Computed values

crystal; space group; method; result
KCuPO4; Cmce; r2SCAN+U; "mean K Bader volume 20.8 Å³; mean Cu Bader volume 11.6 Å³; mean P Bader volume 2.8 Å³; mean O Bader volume 15.9 Å³"
MgHfRhCu; F-43m; DFT-r2SCAN; "mean Mg Bader volume 5.4 Å³; mean Hf Bader volume 14.1 Å³; mean Rh Bader volume 25.8 Å³; mean Cu Bader volume 18.5 Å³"
AsNiO6Ti; P-31c, trigonal; r2SCAN+U; "mean Ni Bader volume 8.9 Å³; mean Ti Bader volume 6.8 Å³; mean As Bader volume 5.8 Å³; mean O Bader volume 11.5 Å³"
MgPd4Y; F-43m, cubic; DFT-r2SCAN; "mean Y Bader volume 15.4 Å³; mean Mg Bader volume 7.3 Å³; mean Pd Bader volume 20.9 Å³"
Co2SnZr6; Immm, orthorhombic; DFT-r2SCAN; "mean Zr Bader volume 18.6 Å³; mean Co Bader volume 20.8 Å³; mean Sn Bader volume 30.4 Å³"
SrTcN3; C2/c; DFT-r2SCAN; "mean Sr Bader volume 17.4 Å³; mean Tc Bader volume 12.5 Å³; mean N Bader volume 17.6 Å³"
Ir9PdW2; P4/mmm, tetragonal; DFT-r2SCAN; "mean W Bader volume 11.7 Å³; mean Ir Bader volume 15.2 Å³; mean Pd Bader volume 13.4 Å³"
NiTi4Zn3; P4/mmm, tetragonal; DFT-r2SCAN; "mean Ti Bader volume 11.6 Å³; mean Ni Bader volume 17.2 Å³; mean Zn Bader volume 18.7 Å³"